DFT results

ordered Sb2Se0.75S2.25 [P-1] by r2SCAN+rVV10 => vibrational entropy S_vib at T = 50 K 29.5 J/(mol K), vibrational entropy S_vib at T = 100 K 74.0 J/(mol K), vibrational entropy S_vib at T = 200 K 142.0 J/(mol K), vibrational entropy S_vib at T = 298 K 187.5 J/(mol K), vibrational entropy S_vib at T = 600 K 272.0 J/(mol K), vibrational entropy S_vib at T = 1000 K 335.0 J/(mol K)
RbSF5 [Pnma] by DFT (r2SCAN) => vibrational entropy S_vib at T = 50 K 38.5 J/(mol K), vibrational entropy S_vib at T = 100 K 84.7 J/(mol K), vibrational entropy S_vib at T = 200 K 155.4 J/(mol K), vibrational entropy S_vib at T = 298 K 207.9 J/(mol K), vibrational entropy S_vib at T = 600 K 317.1 J/(mol K), vibrational entropy S_vib at T = 1000 K 403.2 J/(mol K)
ZnAl4As4Se [R3m] by DFT (r2SCAN) => vibrational entropy S_vib at T = 50 K 27 J/(mol K), vibrational entropy S_vib at T = 100 K 88 J/(mol K), vibrational entropy S_vib at T = 200 K 201 J/(mol K), vibrational entropy S_vib at T = 298 K 286 J/(mol K), vibrational entropy S_vib at T = 600 K 449 J/(mol K), vibrational entropy S_vib at T = 1000 K 575 J/(mol K)
FeAl (iron monoaluminide) [P4/mmm] by DFT (r2SCAN) => vibrational entropy S_vib at T = 50 K 2.8 J/(mol K), vibrational entropy S_vib at T = 100 K 11.8 J/(mol K), vibrational entropy S_vib at T = 200 K 32.8 J/(mol K), vibrational entropy S_vib at T = 298 K 49.2 J/(mol K), vibrational entropy S_vib at T = 600 K 81.8 J/(mol K), vibrational entropy S_vib at T = 1000 K 106.8 J/(mol K)
Zn3BeSe4 [I-42m] by DFT (r2SCAN) => vibrational entropy S_vib at T = 50 K 28.8 J/(mol K), vibrational entropy S_vib at T = 100 K 88.8 J/(mol K), vibrational entropy S_vib at T = 200 K 188.0 J/(mol K), vibrational entropy S_vib at T = 298 K 258.4 J/(mol K), vibrational entropy S_vib at T = 600 K 390.4 J/(mol K), vibrational entropy S_vib at T = 1000 K 491.2 J/(mol K)
LiMoO2(PO4) [P2_1/c] by DFT (r2SCAN) => vibrational entropy S_vib at T = 50 K 9.0 J/(mol K), vibrational entropy S_vib at T = 100 K 36.0 J/(mol K), vibrational entropy S_vib at T = 200 K 96.3 J/(mol K), vibrational entropy S_vib at T = 298 K 149.4 J/(mol K), vibrational entropy S_vib at T = 600 K 271.8 J/(mol K), vibrational entropy S_vib at T = 1000 K 377.1 J/(mol K)
BaS4O13 [C2/c] by DFT (r2SCAN) => vibrational entropy S_vib at T = 50 K 49 J/(mol K), vibrational entropy S_vib at T = 100 K 126 J/(mol K), vibrational entropy S_vib at T = 200 K 256 J/(mol K), vibrational entropy S_vib at T = 298 K 360 J/(mol K), vibrational entropy S_vib at T = 600 K 594 J/(mol K), vibrational entropy S_vib at T = 1000 K 797 J/(mol K)
AsP3 [Cm] by r2SCAN+rVV10 => vibrational entropy S_vib at T = 50 K 13.2 J/(mol K), vibrational entropy S_vib at T = 100 K 36.0 J/(mol K), vibrational entropy S_vib at T = 200 K 77.6 J/(mol K), vibrational entropy S_vib at T = 298 K 109.6 J/(mol K), vibrational entropy S_vib at T = 600 K 174.0 J/(mol K), vibrational entropy S_vib at T = 1000 K 223.6 J/(mol K)
Li2TeO3 (lithium tellurite) [C2/c] by r2SCAN+rVV10 => vibrational entropy S_vib at T = 50 K 9.6 J/(mol K), vibrational entropy S_vib at T = 100 K 30.0 J/(mol K), vibrational entropy S_vib at T = 200 K 74.4 J/(mol K), vibrational entropy S_vib at T = 298 K 113.4 J/(mol K), vibrational entropy S_vib at T = 600 K 201.0 J/(mol K), vibrational entropy S_vib at T = 1000 K 273.6 J/(mol K)
BaO [P63/mmc] by DFT (r2SCAN) => vibrational entropy S_vib at T = 50 K 8.8 J/(mol K), vibrational entropy S_vib at T = 100 K 25.6 J/(mol K), vibrational entropy S_vib at T = 200 K 52.2 J/(mol K), vibrational entropy S_vib at T = 298 K 70.4 J/(mol K), vibrational entropy S_vib at T = 600 K 104.0 J/(mol K), vibrational entropy S_vib at T = 1000 K 129.2 J/(mol K); vs lab value: BaO (Fm-3m): standard entropy = 70.42 J/(mol K) (298 K)
Y6WO12 [R-3] by DFT (r2SCAN) => vibrational entropy S_vib at T = 50 K 21 J/(mol K), vibrational entropy S_vib at T = 100 K 89 J/(mol K), vibrational entropy S_vib at T = 200 K 245 J/(mol K), vibrational entropy S_vib at T = 298 K 380 J/(mol K), vibrational entropy S_vib at T = 600 K 671 J/(mol K), vibrational entropy S_vib at T = 1000 K 902 J/(mol K); vs lab value: standard entropy = 383 J/(mol K)
MnPtSbO6 [C2/c] by r2SCAN+U => vibrational entropy S_vib at T = 50 K 8.1 J/(mol K), vibrational entropy S_vib at T = 100 K 33.3 J/(mol K), vibrational entropy S_vib at T = 200 K 94.5 J/(mol K), vibrational entropy S_vib at T = 298 K 152.1 J/(mol K), vibrational entropy S_vib at T = 600 K 283.5 J/(mol K), vibrational entropy S_vib at T = 1000 K 392.4 J/(mol K)
BaCaMgSb2 [Cmc2_1] by r2SCAN+rVV10 => vibrational entropy S_vib at T = 50 K 31.0 J/(mol K), vibrational entropy S_vib at T = 100 K 82.0 J/(mol K), vibrational entropy S_vib at T = 200 K 155.0 J/(mol K), vibrational entropy S_vib at T = 298 K 201.5 J/(mol K), vibrational entropy S_vib at T = 600 K 287.0 J/(mol K), vibrational entropy S_vib at T = 1000 K 350.5 J/(mol K)
BaSi6ON8 [Imm2] by DFT (r2SCAN) => vibrational entropy S_vib at T = 50 K 14 J/(mol K), vibrational entropy S_vib at T = 100 K 45 J/(mol K), vibrational entropy S_vib at T = 200 K 123 J/(mol K), vibrational entropy S_vib at T = 298 K 200 J/(mol K), vibrational entropy S_vib at T = 600 K 398 J/(mol K), vibrational entropy S_vib at T = 1000 K 581 J/(mol K)
NaMnAs [P4/nmm] by DFT (r2SCAN) => vibrational entropy S_vib at T = 50 K 9.0 J/(mol K), vibrational entropy S_vib at T = 100 K 33.6 J/(mol K), vibrational entropy S_vib at T = 200 K 75.0 J/(mol K), vibrational entropy S_vib at T = 298 K 102.6 J/(mol K), vibrational entropy S_vib at T = 600 K 153.6 J/(mol K), vibrational entropy S_vib at T = 1000 K 191.4 J/(mol K)
TeO2 [P-1] by r2SCAN+rVV10 => vibrational entropy S_vib at T = 50 K 7.5 J/(mol K), vibrational entropy S_vib at T = 100 K 21.6 J/(mol K), vibrational entropy S_vib at T = 200 K 48.0 J/(mol K), vibrational entropy S_vib at T = 298 K 69.6 J/(mol K), vibrational entropy S_vib at T = 600 K 115.2 J/(mol K), vibrational entropy S_vib at T = 1000 K 151.8 J/(mol K); vs lab value: TeO2 (tetragonal, P41212): standard entropy = 70.1 J/(mol K) (298 K)
K2PdBrCl3 [Amm2] by r2SCAN+rVV10 => vibrational entropy S_vib at T = 50 K 43.4 J/(mol K), vibrational entropy S_vib at T = 100 K 110.6 J/(mol K), vibrational entropy S_vib at T = 200 K 209.3 J/(mol K), vibrational entropy S_vib at T = 298 K 273.7 J/(mol K), vibrational entropy S_vib at T = 600 K 392.7 J/(mol K), vibrational entropy S_vib at T = 1000 K 480.9 J/(mol K)
Na8Cu5O10 [Cm] by DFT (r2SCAN) => vibrational entropy S_vib at T = 50 K 39 J/(mol K), vibrational entropy S_vib at T = 100 K 140 J/(mol K), vibrational entropy S_vib at T = 200 K 356 J/(mol K), vibrational entropy S_vib at T = 298 K 531 J/(mol K), vibrational entropy S_vib at T = 600 K 890 J/(mol K), vibrational entropy S_vib at T = 1000 K 1175 J/(mol K)
CsNi(CN)2Br [I4/mmm] by DFT (r2SCAN) => vibrational entropy S_vib at T = 50 K 41.3 J/(mol K), vibrational entropy S_vib at T = 100 K 87.5 J/(mol K), vibrational entropy S_vib at T = 200 K 158.2 J/(mol K), vibrational entropy S_vib at T = 298 K 210.0 J/(mol K), vibrational entropy S_vib at T = 600 K 312.2 J/(mol K), vibrational entropy S_vib at T = 1000 K 393.4 J/(mol K)
SmTl [Pm-3m] by DFT (r2SCAN) => vibrational entropy S_vib at T = 50 K 26.8 J/(mol K), vibrational entropy S_vib at T = 100 K 54.8 J/(mol K), vibrational entropy S_vib at T = 200 K 87.4 J/(mol K), vibrational entropy S_vib at T = 298 K 107.0 J/(mol K), vibrational entropy S_vib at T = 600 K 141.6 J/(mol K), vibrational entropy S_vib at T = 1000 K 167.0 J/(mol K)
Ba3Hf2TiO9 [P-3m1] by DFT (r2SCAN) => vibrational entropy S_vib at T = 50 K 27 J/(mol K), vibrational entropy S_vib at T = 100 K 100 J/(mol K), vibrational entropy S_vib at T = 200 K 246 J/(mol K), vibrational entropy S_vib at T = 298 K 360 J/(mol K), vibrational entropy S_vib at T = 600 K 596 J/(mol K), vibrational entropy S_vib at T = 1000 K 780 J/(mol K)
Pb2Ti4O9F2 [C2/m] by DFT (r2SCAN) => vibrational entropy S_vib at T = 50 K 39 J/(mol K), vibrational entropy S_vib at T = 100 K 110 J/(mol K), vibrational entropy S_vib at T = 200 K 257 J/(mol K), vibrational entropy S_vib at T = 298 K 379 J/(mol K), vibrational entropy S_vib at T = 600 K 639 J/(mol K), vibrational entropy S_vib at T = 1000 K 847 J/(mol K)
Ba2NH [R-3m] by DFT (r2SCAN) => vibrational entropy S_vib at T = 50 K 22.8 J/(mol K), vibrational entropy S_vib at T = 100 K 54.8 J/(mol K), vibrational entropy S_vib at T = 200 K 100.0 J/(mol K), vibrational entropy S_vib at T = 298 K 132.4 J/(mol K), vibrational entropy S_vib at T = 600 K 196.0 J/(mol K), vibrational entropy S_vib at T = 1000 K 245.6 J/(mol K)
CaFe2O4 (monocalcium ferrite) [Pnma] by r2SCAN+U => vibrational entropy S_vib at T = 50 K 3.5 J/(mol K), vibrational entropy S_vib at T = 100 K 21.0 J/(mol K), vibrational entropy S_vib at T = 200 K 74.9 J/(mol K), vibrational entropy S_vib at T = 298 K 123.9 J/(mol K), vibrational entropy S_vib at T = 600 K 231.0 J/(mol K), vibrational entropy S_vib at T = 1000 K 316.4 J/(mol K); vs lab value: standard entropy = 34.74 cal/(mol K) (298 K)